First-principles data

- BeSe$_{2}$O$_{5}$ in P$\bar{1}$, #2: HSE06 calculated band-gap energy 4.77 eV
- Ba$_{2}$SrU$_{3}$N$_{8}$ in R3m, #160: HSE06 calculated minimum direct band gap 2.52 eV, calculated band gap in the presence of spin-orbit coupling 2.14 eV, calculated E$_{g}$^dir (with SOC) 2.22 eV
- Y$_{3}$SiO in Pnma, #62: r2SCAN atomic volume 20.8 Å³/atom
- Sc$_{4}$MgPd$_{5}$ in P4/mmm, #123, (001) surface, top layer Pd, then Sc: r2SCAN work function 4.48 eV
- La$_{3}$Ga$_{3}$Al$_{8}$ in Immm, #71: r2SCAN wavelength of the reflectance dip 490 nm, R at the reflectance dip 63 %
- Mn8SeTe7 in P3m1: r2SCAN (remark: not the ground state) atomic volume 31.6 Å³/atom
- La$_{2}$MgZnTe$_{5}$ in Cmc2$_{1}$, #36, vacant zinc site: DD-RSH-CAM (0/-) level relative to the valence band maximum 0.48 eV, (0/-) level's depth below the conduction band minimum 0.93 eV, (-/2-) level relative to the valence band maximum 0.52 eV, (-/2-) level's depth below the conduction band minimum 0.89 eV
- MgAg$_{2}$Sn in P4/mmm, #123: r2SCAN N(E$_{F}$) including spin-orbit coupling 0.28 per eV per atom
- Hf$_{6}$PdTe$_{2}$ in P$\bar{6}$2m, #189: r2SCAN Im ε$_{inter}$ at ħω = 0.5 eV 52, Im ε$_{inter}$ at ħω = 0.75 eV 49, Im ε$_{inter}$ at ħω = 1 eV 31, Im ε$_{inter}$ at ħω = 1.25 eV 31, Im ε$_{inter}$ at ħω = 1.5 eV 34, Im ε$_{inter}$ at ħω = 2 eV 19
- Y$_{2}$Au$_{2}$Bi in P4/mbm, #127: r2SCAN+rVV10 Y 4d PDOS per atom integrated over occupied states 2.1, centre of gravity of the occupied Y 4d states with respect to the Fermi energy -2.74 eV, Au 5d PDOS per atom integrated over occupied states 9.6, centre of gravity of the occupied Au 5d states with respect to the Fermi energy -5.26 eV, Bi 6s PDOS per atom integrated over occupied states 1.8, centre of gravity of the occupied Bi 6s states with respect to the Fermi energy -11.21 eV
- ZnSnSbAs in Cc, #9, hole-type charge carriers: HSE06 with spin–orbit coupling maximum PF/τ at 300 K 4.5 ×10¹⁰ W/(m K² s), maximum PF/τ at 600 K 17 ×10¹⁰ W/(m K² s), maximum PF/τ at 900 K 36 ×10¹⁰ W/(m K² s)
- Cs$_{2}$MnPo$_{2}$S$_{6}$ in P6$_{3}$/mcm, #193: r2SCAN+rVV10 net magnetization 0.45 Bohr magnetons per atom